Within r²SCAN, monoclinic Cu3Ag (C2/c) is found to have a real part of the dielectric constant at a wavelength of 633 nm of -11 and an Im(ε) at 633 nm of 6.3. monoclinic Hg5At2 (C2/m) was studied in r²SCAN+rVV10, where its electric field gradient Vzz at At equals 107 ×10²¹ V/m² and its quadrupole asymmetry parameter for astatine equals 0.25. tetragonal IrPd2Al2Pb (P4/mmm) was studied in r²SCAN, where its crystallographic density Dx equals 11.45 g/cm³, its cohesive energy per atom equals 4.90 eV atom⁻¹ and its DOS at the Fermi level equals 0.262 per eV per atom. Within r²SCAN, monoclinic Sc6Pt5Ga (P2/m) is found to have a Fermi-level density of states of 0.55 per eV per atom.